## RhCuO2 (space group P63/mmc, no. 194), negative charge carriers (e⁻)
r2SCAN+SOC results
remark: The undoped crystal's own electrons and holes change the coefficient by 10 μV/K or more up to 10¹⁸ per cm³ at 900 K, and the second set's often at heavier doping and lower temperature too. Those values hang on the gap, and on giving electrons and holes the same relaxation time. r2SCAN usually makes a gap too narrow. HSE06 gives these bands a gap of 2.25 eV
Seebeck coefficient at 300 K (doping 1e+18 per cm³): -585 μV/K
Seebeck coefficient at 300 K (doping 1e+19 per cm³): -388 μV/K
Seebeck coefficient at 300 K (doping 1e+20 per cm³): -197 μV/K
Seebeck coefficient at 300 K (doping 1e+21 per cm³): -65 μV/K